Calculated properties

HSE predicts that CaSF [#12] has a unit cell volume (Z = 4) of 214.3 Å³. GGA-PBEsol predicts that Al<sub>2</sub>S<sub>2</sub>Se [#44] has a unit cell volume (10 atoms) of 222.6 Å³ and a volume per atom of 22.26 Å³. HSE gives post-perovskite CaPtO<sub>3</sub> a volume of the unit cell of 227.0 Å³, a number of atoms in the cell of 20 and a volume per atom of 11.35 Å³. r²SCAN gives Ru2H [P-31m] a cell volume V (9 atoms) of 87.57 Å³. GGA-PBEsol gives Ta2Si [I4/mcm] a volume of the conventional unit cell of 189.8 Å³ and a number of formula units Z of 4. r²SCAN predicts that Cu<sub>2</sub>HfTeSe<sub>2</sub> [#12] has a cell volume V of 555.1 Å³ and a number of formula units Z of 4. DFT-LDA gives H2NiO2 [P-3m1] a unit-cell volume (Z = 1) of 34.66 Å³. r2SCAN+U predicts that CuCrF<sub>4</sub> [#65] has a unit-cell volume of 144.2 Å³ and a number of formula units Z of 2. r²SCAN gives LiAgCl<sub>2</sub> [#115] a volume of the unit cell of 93.56 Å³, a number of formula units Z of 1 and a volume per atom of 23.39 Å³. DFT-LDA predicts that SrGaSiH [#156] has a cell volume of 69.63 Å³ and a number of atoms in the cell of 4. r2SCAN+D3(BJ) predicts that hcp argon (remark: doubtful: two programs disagree under rVV10) has a conventional cell volume (2 atoms) of 74.29 Å³. r²SCAN gives InZr<sub>4</sub>SnN<sub>4</sub> [#8] a volume of the unit cell (20 atoms) of 322.2 Å³. r²SCAN predicts that RbCdSb [#194] has a unit cell volume of 224.8 Å³, a number of atoms in the cell of 6 and a volume per atom of 37.46 Å³. r2SCAN+rVV10 predicts that CdZnGe<sub>2</sub>As<sub>4</sub> [#82] has a unit cell volume of 377.3 Å³ and a number of atoms in the cell of 16. r2SCAN+U gives Ba<sub>3</sub>Cr<sub>2</sub>NpO<sub>9</sub> [#164] a unit cell volume (Z = 1) of 203.8 Å³. GGA-PBEsol predicts that Ga2AlNAs2 [Cm] has a unit cell volume of 218.2 Å³ and a number of formula units Z of 2.